Computed values

Sn on In's site in AgInTeS in Cc (in the growth that favours it most) was studied in r2SCAN+rVV10 with HSE06 band edges, where its energy of formation for net charge +1 with the electron chemical potential at the VBM equals -0.14 eV, its energy of formation for net charge 0 with the electron chemical potential at the VBM equals 0.88 eV and its energy of formation for net charge -1 with the electron chemical potential at the VBM equals 1.98 eV.

orthorhombic ordered AlAs₀.₂₅Sb₀.₇₅ in Amm2 (under 3 GPa pressure) was studied in DFT-r2SCAN, where its softest optical mode frequency at q = 0 (negative if unstable) equals 49.12 cm^-1, its direction-averaged lattice contribution to the thermal conductivity at 300 K equals 40.20 W/(m·K) and its isotopically pure lattice thermal conductivity κ_pure at 300 K, averaged over x, y and z equals 41.05 W/(m·K).

Within DFT-r2SCAN, monoclinic Sc₃CoSn₃ in C2/m is found to have an E_form of -0.53 eV atom⁻¹.

tetragonal PdAg₃ in I4/mmm was studied in DFT-PBEsol (remark: without LO-TO splitting), where its maximum zone-center phonon frequency (no LO-TO splitting) equals 194 cm^-1.

Within DFT-r2SCAN, CuMn3N4 in I4/mmm is found to have a bulk modulus B_0 of 222 GPa.

tetragonal NbAs in I4₁md (shear strain of +1.5% between the [100] and [001] directions) was studied in mBEEF, where its ΔE vs. the undeformed cell equals 0.725 meV atom⁻¹ and its shear component of the stress tensor equals 1.095 GPa.

Cd2MnSbO6 in C2/m was studied in DFT-HSE06, where its calculated band gap equals 2.99 eV.

monoclinic Rb₂Ce₂PaSe₆ in C2/m was studied in r2SCAN+rVV10, where its cell volume per atom equals 35.1 Å³ per atom.